First-principles data

Task: estimate the HSE06 result for hexagonal FeInO3.
Answer: maximum absolute site-projected moment within Fe spheres 3.89 μB

Q: What does r2SCAN give for the Ti-Co compound Ti3Co5 (P4/mmm, No. 123)?
A: The enthalpy of formation is -0.32 eV atom⁻¹.

Q: What does r2SCAN+SOC give for copper indium aluminum telluride (Cu2InAlTe4) (I-4, No. 82) (remark: The undoped crystal's own electrons and holes change the coefficient by 10 μV/K or more up to 10¹⁸ per cm³ at 900 K, and the second set's often at heavier doping and lower temperature too. Those values hang on the gap, and on giving electrons and holes the same relaxation time. r2SCAN usually makes a gap too narrow. HSE06 gives these bands a gap of 1.34 eV)?
A: The S (undoped, τ ∝ 1/DOS, 600 K) is -522 μV/K and the S (undoped, τ ∝ 1/DOS, 900 K) is -301 μV/K.

Q: What does r2SCAN give for cesium europium fluoride (Cs2EuF5) (C2/m, No. 12)?
A: The valence band edge splitting ΔE_v between spin channels is 1.71 eV and the absolute difference between majority- and minority-spin CBM energies is 3.72 eV.

Task: estimate the PBEsol result for rubidium copper gold oxide (Rb2CuAuO4) (Amm2, No. 38) (remark: doubtful).
Answer: hole conductivity effective mass (directional harmonic mean) 2.082 m_e

Task: estimate the r2SCAN result for the Li-Ca-Zn compound Li2Ca6Zn (Fmmm, No. 69).
Answer: mean atomic volume 33.5 Å^3/atom

Task: estimate the r2SCAN with HSE06 band edges result for the La_Ba defect in barium lanthanum zinc sulfide (BaLa2ZnS5) (I4/mcm, No. 140) (in the growth limit that most favours this defect).
Answer: charge-state +1 formation energy (E_F at the VB maximum) -1.22 eV and charge-state 0 formation energy (E_F at the VB maximum) 1.10 eV

Experimentally, AgGaS2 (I-42d) has a formation enthalpy of -302.8 kJ/mol, or -0.7846 eV/atom (298 K, EMF).
Task: estimate the r2SCAN result for chalcopyrite silver gallium disulfide.
Answer: enthalpy of formation -0.63 eV atom⁻¹

Q: What does r2SCAN give for Be1 Si1 Te1 Zr2 (P-6m2, No. 187)?
A: The net spin moment is 0.00 μ_B/atom.

Task: estimate the r2SCAN result for the Fe-Co-Al compound FeCo2Al3 (P4/mmm, No. 123).
Answer: enthalpy of formation -0.43 eV atom⁻¹

Task: estimate the HSE06 result for potassium calcium manganese bromide (KCaMnBr5) (C2/c, No. 15).
Answer: computed VBM–CBM gap 5.21 eV

Q: What does r2SCAN+SOC give for n-type conduction in As2 Hg1 O6 (P-31m, No. 162)?
A: The Seebeck coefficient S at T = 300 K and doping concentration 1e+18 cm⁻³ is -304 μV/K, the Seebeck coefficient S at T = 300 K and doping concentration 1e+19 cm⁻³ is -129 μV/K and the Seebeck coefficient S at T = 300 K and doping concentration 1e+20 cm⁻³ is -34 μV/K.

Q: What does r2SCAN+rVV10 give for rubidium silver zinc chloride (RbAgZnCl4) (P21/m, No. 11)?
A: The electron mass 3° off the a-axis is 0.40 m_e, the effective mass of electrons along the crystallographic b axis is 0.41 m_e and the electron effective mass in a direction tilted 3 degrees from the perpendicular to the ab plane is 0.45 m_e.

Task: estimate the r2SCAN result for Rb2CP2 (C2/m) (remark: doubtful).
Answer: hole conductivity effective mass (directional harmonic mean) 1.758 m_e

Task: estimate the r2SCAN result for the La-Cu-In-Al compound La2Cu3InAl4 (P-4m2, No. 115).
Answer: Re ε_r at 633 nm wavelength 3.1 and imaginary permittivity ε″ at 633 nm 20

Experiment gives Na2Se2 (Li2O2 type, P63/mmc) a density of 3.35 g/cm³.
Q: What does r2SCAN+rVV10 give for disodium diselenide (Na2Se2) (P-62m, No. 189)?
A: The E_hull is 20 meV atom⁻¹, the crystal binding energy relative to isolated atoms is 2.88 eV atom⁻¹ and the D_calc is 3.34 g/cc.

Q: What does r2SCAN give for the Zr-Ir-Cu compound Zr2IrCu (Pmc21, No. 26) (remark: metallic, and in good metals electrons carry most of the heat)?
A: The Pugh's ductility index (B/G) is 3.38, the longitudinal speed of sound is 4.63 km s⁻¹, the transverse speed of sound is 2.13 km s⁻¹, the Debye sound velocity v_D is 2.40 km s⁻¹, the θ_Debye is 272 K and the lower limit of lattice thermal conductivity is 0.72 W m-1 K-1.

Q: What does HSE06 give for aluminium trichloride (AlCl3) (C2/m, No. 12)?
A: The computed E_g (1L) is 7.08 eV.

Task: estimate the r2SCAN+rVV10 result for Cd3 Se1 Te2 (Cc, No. 9) (T/K = 300).
Answer: a-axis κ_ph within one 100 nm crystallite 1.7 W m-1 K-1, intragranular κ_lat along the b axis (grain size 100 nm) 1.6 W m-1 K-1 and lattice thermal conductivity along the c axis within a single 100 nm grain 1.7 W m-1 K-1

Q: What does PBEsol give for sodium vanadium nitride (NaVN2) (Fd-3m, No. 227)?
A: The mean atomic volume is 17.0 Å^3/atom.

In experiments on CaCl2 (Pnnm), the formation enthalpy is -796 kJ/mol, or -2.75 eV/atom (deformed rutile, 298 K).
Q: What does optB86b-vdW give for orthorhombic calcium dichloride (Pnnm, No. 58)?
A: The enthalpy of formation is -2.65 eV atom⁻¹.

Q: What does r2SCAN+rVV10 give for La8Ge3PTe4 (R-3m)?
A: The compression modulus is 61 GPa.

Q: What does HSE06 give for the (100) facet of potassium copper vanadium selenide (K2CuVSe4) (Fddd, No. 70) (d_slab = 4.2 Å)?
A: The max. atomic spin moment m_s is 2.508 μB.

Task: estimate the r2SCAN+rVV10 result for vanadium trifluoride oxide (VOF3) (P21/c, No. 14).
Answer: effective mass of holes in the b direction 2.0 m_e and hole effective mass at 2° from the a axis 13 m_e

Measurements on CaSnO3 (Pnma) find a band gap of 4.4 eV (orthorhombic perovskite).
Q: What does HSE06 give for calcium metastannate (CaSnO3) (Pnma, No. 62)?
A: The computed VBM–CBM gap is 4.18 eV.

Q: What does r2SCAN give for PtAu2Sn6 (P-31m)?
A: The Re ε_r at 633 nm wavelength is -12 and the imaginary permittivity ε″ at 633 nm is 28.

Q: What does r2SCAN give for BaCaS2 (R-3m)?
A: The mean atomic volume is 27.9 Å^3/atom.

Task: estimate the r2SCAN result for Be2 Ge1 N4 Si1 (I-4, No. 82).
Answer: maximum polar LO phonon wavenumber 1022 cm-1

Task: estimate the r2SCAN+SOC result for the V-Ni-Rh compound V2NiRh3 (Cmmm, No. 65).
Answer: magnetocrystalline anisotropy coefficient 0.13 MJ/m³, MCA energy 0.032 meV per magnetic atom and spin magnetisation 0.19 T

Task: estimate the r2SCAN+U result for Fe6O7F5 (P1).
Answer: enthalpy of formation -1.93 eV atom⁻¹

Q: What does HSE06 give for BaSr2CaO4 (Cmmm) (-2.4% biaxial strain in the (001) plane, other dimensions held)?
A: The computed VBM–CBM gap is 4.14 eV.

Task: estimate the HSE06 result for Ti16Ge8O47Te (P1).
Answer: computed electronic band gap E_g with SOC included 3.23 eV, D_calc 2.60 g/cc and signed distance to the hull of all other phases (positive above) 67 meV atom⁻¹